Computed values

Ba₃Sc₂WO₉ [P3̄m1], mobile electrons by r2SCAN with spin–orbit coupling -> Seebeck coefficient at 900 K (doping 1e+18 per cm³) -775 μV/K, Seebeck coefficient at 900 K (doping 1e+19 per cm³) -576 μV/K, Seebeck coefficient at 900 K (doping 1e+20 per cm³) -379 μV/K, Seebeck coefficient at 900 K (doping 1e+21 per cm³) -183 μV/K
moissanite-6H (SiC), p-type transport by r2SCAN with spin–orbit coupling -> Seebeck coefficient at 900 K (doping 1e+18 per cm³) 737 μV/K, Seebeck coefficient at 900 K (doping 1e+19 per cm³) 538 μV/K, Seebeck coefficient at 900 K (doping 1e+20 per cm³) 341 μV/K, Seebeck coefficient at 900 K (doping 1e+21 per cm³) 159 μV/K
ZrSiTe [P4/nmm], mobile electrons by r2SCAN with spin–orbit coupling (remark: The undoped crystal's own electrons and holes change the coefficient by 10 μV/K or more up to 10²¹ per cm³ at 300 K, up to 10²¹ at 600 K and up to 10²¹ at 900 K, and the second set's often at heavier doping and lower temperature too. Those values hang on the overlap, and on giving electrons and holes the same relaxation time. r2SCAN can close a real gap. HSE06 gives these bands no gap) -> Seebeck coefficient at 900 K (doping 1e+18 per cm³) -8 μV/K, Seebeck coefficient at 900 K (doping 1e+19 per cm³) -8 μV/K, Seebeck coefficient at 900 K (doping 1e+20 per cm³) -8 μV/K
BaZrTeO₆ [P3̄1c], p-type transport by HSE06 with spin–orbit coupling -> Seebeck coefficient at 900 K (doping 1e+18 per cm³) 811 μV/K, Seebeck coefficient at 900 K (doping 1e+19 per cm³) 612 μV/K, Seebeck coefficient at 900 K (doping 1e+20 per cm³) 414 μV/K, Seebeck coefficient at 900 K (doping 1e+21 per cm³) 218 μV/K